First-principles data

At the DFT (r2SCAN) level, YNiAl₄ (Pmma) shows an interband ε2 at 0.5 eV of 45, an interband ε2 at 0.75 eV of 26, an interband ε2 at 1 eV of 27, an interband ε2 at 1.25 eV of 36, an interband ε2 at 1.5 eV of 39 and an interband ε2 at 2 eV of 32. According to DFT (r2SCAN), Sc2VC3 (Pbam) has an interband ε2 at 0.5 eV of 38, an interband ε2 at 0.75 eV of 36, an interband ε2 at 1 eV of 25, an interband ε2 at 1.25 eV of 17, an interband ε2 at 1.5 eV of 13 and an interband ε2 at 2 eV of 12. According to DFT (r2SCAN), Zr4Ru3Ir (Pmmm) has an interband ε2 at 0.5 eV of 64, an interband ε2 at 0.75 eV of 39, an interband ε2 at 1 eV of 29, an interband ε2 at 1.25 eV of 25, an interband ε2 at 1.5 eV of 24 and an interband ε2 at 2 eV of 19. According to r2SCAN+rVV10, K₂LiTlSb₂ (Ibam) has an interband ε2 at 3 eV of 7.6 and an interband ε2 at 5 eV of 6.9. According to DFT (r2SCAN), YCu₂Au₄Al (R-3m) has an interband ε2 at 0.5 eV of 90, an interband ε2 at 0.75 eV of 68, an interband ε2 at 1 eV of 40, an interband ε2 at 1.25 eV of 31, an interband ε2 at 1.5 eV of 21 and an interband ε2 at 2 eV of 10. According to DFT (r2SCAN), La2Ni4InP3 (P-4m2) has an interband ε2 at 0.5 eV of 58, an interband ε2 at 0.75 eV of 29, an interband ε2 at 1 eV of 18, an interband ε2 at 1.25 eV of 17, an interband ε2 at 1.5 eV of 16 and an interband ε2 at 2 eV of 15. According to r2SCAN+rVV10, Ca4Pt3Bi8 (P-4m2) has an interband ε2 at 3 eV of 6.6 and an interband ε2 at 5 eV of 6.6. At the r2SCAN+rVV10 level, Pt₂Bi₂Te (P2₁/m) shows an interband ε2 at 3 eV of 15 and an interband ε2 at 5 eV of 7.0.